Computed values

Formula  Space group  System  Functional  Remark  Result
cadmium telluride (110) with a lanthanum gallate (100) overlayer  -  -  r²SCAN+rVV10  -  work of separation 0.68 J/m^2; shortest film–substrate distance 2.21 Å; interface dipole -0.36 eV
Zn-In-Ga compound Zn2InGa9  P6/mmm  -  r²SCAN  -  ⟨V_Bader⟩(Zn) 15.1 Å³; ⟨V_Bader⟩(In) 26.1 Å³; ⟨V_Bader⟩(Ga) 19.0 Å³
yttrium aluminum titanium oxide YAlTiO5  Pbam  calculated at 600 K  r²SCAN  -  κ_L,a 3.0 W/m-K; LTC along the b-axis 4.5 W/m-K; c-axis phonon thermal conductivity k_ph 4.3 W/m-K
HfZrSi  Fmmm  -  r²SCAN  -  ω_p 3.45 eV; Fermi velocity v_F (rms) 4.55 ×10⁵ m/s; λ × ρ_0 20.2 ×10⁻¹⁶ Ω m²; lowest free-carrier plasma energy 2.74 eV; ħω_p (max) 4.53 eV; resistivity × MFP along the best axis 12.1 ×10⁻¹⁶ Ω m²
CuCo2FeCr8S16  R3m  -  r²SCAN shifted to the HSE06 gap  -  theoretical E_onset − E_g 0.30 eV; absorption threshold for vertical transitions at α = 10 μm⁻¹ 1.43 eV; absorption coefficient at 589 nm from direct transitions 36 per μm; η_max of an ideal 0.5 μm thick solar cell (direct transitions only) 24.3 %
cobalt monosilicide/AlGaAs2(110) Schottky junction  -  -  r²SCAN with HSE06 band edges  this method failed a lab check: a barrier's change between two contacts on one III–V crystal; this method failed a lab check: a barrier's change between two nitrides or other such compounds on Si or Ge  Schottky barrier to the conduction band 1.00 eV; Schottky barrier to the valence band 0.74 eV
vanadium oxide VO  Pmmn  element: V  PBEsol+U+V  -  mean Hubbard parameter U from linear-response calculations 5.89 eV; mean linear-response V (metal–ligand) 0.70 eV; d character of the VBM (PBEsol+U+V) 76 %
Fe-Ir-Ga compound Fe6IrGa  R-3m  -  PET-OMat-S (machine-learned potential)  -  compression modulus 142 GPa
Ta-W-Mo compound Ta4W3Mo  Pmmm  -  r²SCAN  -  Ta 5d contribution to N(E_F) in states per eV per Ta atom 0.51; W 5d contribution to N(E_F) in states per eV per W atom 0.82; Mo 4d contribution to N(E_F) in states per eV per Mo atom 0.77
silver subfluoride (Ag2F)  P-3m1  (01-12) surface  r²SCAN  -  work function 4.9 eV
lanthanum gold aluminum germanide LaAu2Al4Ge  P4/nmm  -  r²SCAN  -  mean interband ε″ (800–2500 nm) 30
BaAlP2O8  P-3m1  -  HSE06  -  formation energy from the elements -2.6 eV per atom
C14H28Co3N6O20P4  P-1  -  r²SCAN+rVV10 shifted to the HSE06 gap  -  zero-frequency electronic refractive index 1.60; high-frequency dielectric constant ε_∞ 2.57; refractive index at 589 nm 1.62; birefringence in the long-wavelength limit 0.065; Δn(589 nm) 0.067; V-number 69
Zn2Ga2O5  R3m  -  PBEsol+U  -  volume per atom 11 Å³/atom
Ti-Ta-Mo compound Ti2TaMo5  P42/mmc  -  PET-MAD-S 1.6 (machine-learned potential)  -  formation energy from the elements -0.1 eV per atom
Ra3Pb(SO4)4  Pm  -  r²SCAN  -  volume per atom 15 Å³/atom